With r2SCAN meta-GGA, we obtain for YNiRuGe2 in I-4m2 an absorption cross section per unit volume of a small sphere in water from 400 to 700 nm of 18 μm²/μm³ and an absorption cross section per unit volume of a small sphere in water from 700 to 1350 nm of 6.0 μm²/μm³.

Calculations on CeNi2Ge2 in I4/mmm, tetragonal with r2SCAN meta-GGA yield an absorption cross section per unit volume of a small sphere in water from 400 to 700 nm of 19 μm²/μm³ and an absorption cross section per unit volume of a small sphere in water from 700 to 1350 nm of 7.0 μm²/μm³.

Calculations on Nb6PtC4 in Cmcm, orthorhombic with r2SCAN meta-GGA yield an absorption cross section per unit volume of a small sphere in water from 400 to 700 nm of 14 μm²/μm³ and an absorption cross section per unit volume of a small sphere in water from 700 to 1350 nm of 4.6 μm²/μm³.

With r2SCAN meta-GGA, we obtain for Ba3Mg7Zn2 in R-3m, rhombohedral an absorption cross section per unit volume of a small sphere in water from 400 to 700 nm of 22 μm²/μm³ and an absorption cross section per unit volume of a small sphere in water from 700 to 1350 nm of 5.1 μm²/μm³.

Calculations on NiRhSi in P4/nmm with r2SCAN meta-GGA yield an absorption cross section per unit volume of a small sphere in water from 400 to 700 nm of 14 μm²/μm³ and an absorption cross section per unit volume of a small sphere in water from 700 to 1350 nm of 6.4 μm²/μm³.

Calculations on PdCu2Zn2 in Immm, orthorhombic with r2SCAN meta-GGA yield an absorption cross section per unit volume of a small sphere in water from 400 to 700 nm of 24 μm²/μm³ and an absorption cross section per unit volume of a small sphere in water from 700 to 1350 nm of 3.4 μm²/μm³.

Calculations on Y4Ru3Rh in Pmmm, orthorhombic with r2SCAN meta-GGA yield an absorption cross section per unit volume of a small sphere in water from 400 to 700 nm of 20 μm²/μm³ and an absorption cross section per unit volume of a small sphere in water from 700 to 1350 nm of 8.0 μm²/μm³.

With r2SCAN meta-GGA, we obtain for Mg3Rh2Cu3 in Pmmm, orthorhombic an absorption cross section per unit volume of a small sphere in water from 400 to 700 nm of 20 μm²/μm³ and an absorption cross section per unit volume of a small sphere in water from 700 to 1350 nm of 4.7 μm²/μm³.

Calculations on NbV2Rh in Ama2, orthorhombic with r2SCAN meta-GGA yield an absorption cross section per unit volume of a small sphere in water from 400 to 700 nm of 11 μm²/μm³ and an absorption cross section per unit volume of a small sphere in water from 700 to 1350 nm of 2.5 μm²/μm³.

Calculations on SrRhGa2 in Pnma, orthorhombic with r2SCAN meta-GGA yield an absorption cross section per unit volume of a small sphere in water from 400 to 700 nm of 17 μm²/μm³ and an absorption cross section per unit volume of a small sphere in water from 700 to 1350 nm of 4.6 μm²/μm³.

With r2SCAN meta-GGA, we obtain for Pd12Cu3Al in P4/mmm, tetragonal an absorption cross section per unit volume of a small sphere in water from 400 to 700 nm of 17 μm²/μm³ and an absorption cross section per unit volume of a small sphere in water from 700 to 1350 nm of 3.7 μm²/μm³.

With r2SCAN meta-GGA, we obtain for Pt3Bi4 in C2/m, monoclinic an absorption cross section per unit volume of a small sphere in water from 400 to 700 nm of 16 μm²/μm³ and an absorption cross section per unit volume of a small sphere in water from 700 to 1350 nm of 3.4 μm²/μm³.

Calculations on SmMgTl in P-62m, hexagonal with r2SCAN meta-GGA yield an absorption cross section per unit volume of a small sphere in water from 400 to 700 nm of 15 μm²/μm³ and an absorption cross section per unit volume of a small sphere in water from 700 to 1350 nm of 3.6 μm²/μm³.

With r2SCAN+U, we obtain for UNb2O7 in Cmcm, orthorhombic an absorption cross section per unit volume of a small sphere in water from 400 to 700 nm of 2.0 μm²/μm³ and an absorption cross section per unit volume of a small sphere in water from 700 to 1350 nm of 1.8 μm²/μm³.

With r2SCAN meta-GGA, we obtain for Ca2ZnGa7 in P-4m2, tetragonal an absorption cross section per unit volume of a small sphere in water from 400 to 700 nm of 9.3 μm²/μm³ and an absorption cross section per unit volume of a small sphere in water from 700 to 1350 nm of 5.3 μm²/μm³.

Calculations on Sr3In2Sn in Cmmm, orthorhombic with r2SCAN meta-GGA yield an absorption cross section per unit volume of a small sphere in water from 400 to 700 nm of 28 μm²/μm³ and an absorption cross section per unit volume of a small sphere in water from 700 to 1350 nm of 5.1 μm²/μm³.

Calculations on Sc3MoAl8 in R3m, rhombohedral with r2SCAN meta-GGA yield an absorption cross section per unit volume of a small sphere in water from 400 to 700 nm of 12 μm²/μm³ and an absorption cross section per unit volume of a small sphere in water from 700 to 1350 nm of 3.5 μm²/μm³.

With r2SCAN meta-GGA, we obtain for Sc4RuCu2In in R-3m, rhombohedral an absorption cross section per unit volume of a small sphere in water from 400 to 700 nm of 17 μm²/μm³ and an absorption cross section per unit volume of a small sphere in water from 700 to 1350 nm of 9.0 μm²/μm³.

With r2SCAN meta-GGA, we obtain for ordered Ba0.25Sr0.75Pd2 in R3m, rhombohedral an absorption cross section per unit volume of a small sphere in water from 400 to 700 nm of 19 μm²/μm³ and an absorption cross section per unit volume of a small sphere in water from 700 to 1350 nm of 4.4 μm²/μm³.

With r2SCAN meta-GGA, we obtain for RhGa6 in C2/c, monoclinic an absorption cross section per unit volume of a small sphere in water from 400 to 700 nm of 9.0 μm²/μm³ and an absorption cross section per unit volume of a small sphere in water from 700 to 1350 nm of 2.9 μm²/μm³.

With r2SCAN meta-GGA, we obtain for HoB12 in Fm-3m, cubic an absorption cross section per unit volume of a small sphere in water from 400 to 700 nm of 11 μm²/μm³ and an absorption cross section per unit volume of a small sphere in water from 700 to 1350 nm of 17 μm²/μm³.

Calculations on Sr2Au6Al in Fm-3m, cubic with r2SCAN meta-GGA yield an absorption cross section per unit volume of a small sphere in water from 400 to 700 nm of 20 μm²/μm³ and an absorption cross section per unit volume of a small sphere in water from 700 to 1350 nm of 4.5 μm²/μm³.

With r2SCAN meta-GGA, we obtain for Hf2MoRu in P4/mmm an absorption cross section per unit volume of a small sphere in water from 400 to 700 nm of 13 μm²/μm³ and an absorption cross section per unit volume of a small sphere in water from 700 to 1350 nm of 6.6 μm²/μm³.

Calculations on SrGaGe2 in P-3m1, trigonal with r2SCAN meta-GGA yield an absorption cross section per unit volume of a small sphere in water from 400 to 700 nm of 8.2 μm²/μm³ and an absorption cross section per unit volume of a small sphere in water from 700 to 1350 nm of 2.0 μm²/μm³.

With r2SCAN meta-GGA, we obtain for La3PtIn3Ge2 in P-62m an absorption cross section per unit volume of a small sphere in water from 400 to 700 nm of 12 μm²/μm³ and an absorption cross section per unit volume of a small sphere in water from 700 to 1350 nm of 3.8 μm²/μm³.

Calculations on Ni2AuIn in I-4m2 with r2SCAN meta-GGA yield an absorption cross section per unit volume of a small sphere in water from 400 to 700 nm of 20 μm²/μm³ and an absorption cross section per unit volume of a small sphere in water from 700 to 1350 nm of 5.6 μm²/μm³.

Calculations on La5Zn2Ga5 in C2/m with r2SCAN meta-GGA yield an absorption cross section per unit volume of a small sphere in water from 400 to 700 nm of 18 μm²/μm³ and an absorption cross section per unit volume of a small sphere in water from 700 to 1350 nm of 5.9 μm²/μm³.

With r2SCAN meta-GGA, we obtain for HfPd2Au6 in C2/m an absorption cross section per unit volume of a small sphere in water from 400 to 700 nm of 15 μm²/μm³ and an absorption cross section per unit volume of a small sphere in water from 700 to 1350 nm of 5.3 μm²/μm³.

Calculations on La2NiIrZn4 in Amm2, orthorhombic with r2SCAN meta-GGA yield an absorption cross section per unit volume of a small sphere in water from 400 to 700 nm of 15 μm²/μm³ and an absorption cross section per unit volume of a small sphere in water from 700 to 1350 nm of 5.9 μm²/μm³.

Calculations on Nb3VB7 in Cmcm, orthorhombic with r2SCAN meta-GGA yield an absorption cross section per unit volume of a small sphere in water from 400 to 700 nm of 15 μm²/μm³ and an absorption cross section per unit volume of a small sphere in water from 700 to 1350 nm of 4.1 μm²/μm³.

Calculations on Ca2MgAu3Al4 in P-4m2, tetragonal with r2SCAN meta-GGA yield an absorption cross section per unit volume of a small sphere in water from 400 to 700 nm of 26 μm²/μm³ and an absorption cross section per unit volume of a small sphere in water from 700 to 1350 nm of 5.0 μm²/μm³.

With r2SCAN meta-GGA, we obtain for Y6Zn2In in Immm an absorption cross section per unit volume of a small sphere in water from 400 to 700 nm of 24 μm²/μm³ and an absorption cross section per unit volume of a small sphere in water from 700 to 1350 nm of 5.3 μm²/μm³.